| Compound | Space group | Case | Theory | Calculated minimum direct band gap [eV] |
|---|---|---|---|---|
| CsHgGaF6 | #149 | - | SCAN0 | 6.233 |
| Ti6In2O | #225 | - | DFT-HSE06 | 0.482 |
| MgZn3Hg2Te6 | C2 | +1.6% biaxial strain in the (001) plane, other dimensions held | DFT-PBEsol | 0.477 |
| Pb3S2Se | Cmcm | - | DFT-HSE06 | 1.823 |